Formula	Symmetry	Functional	Result
Na3U2PuN6	#12	r²SCAN	mean atoms-in-molecules (AIM) charge on Na 0.84 e; mean atoms-in-molecules (AIM) charge on U 2.40 e; mean atoms-in-molecules (AIM) charge on Pu 2.04 e; mean atoms-in-molecules (AIM) charge on N -1.56 e
LiCa3La3Mg6Au8Te6	P4/nmm	r²SCAN	formation enthalpy -1.15 eV/atom